DFT results

FeRhGe (P-62m) was studied in PET-OMat-S (machine-learned potential), where its conventional cell volume equals 127.6 Å³, its number of atoms in the cell equals 9 and its volume per atom equals 14.18 Å³.
CsBaGaCl6 (P312) was studied in DFT-r2SCAN, where its volume of the unit cell (Z = 1) equals 333.9 Å³ and its volume per atom equals 37.10 Å³.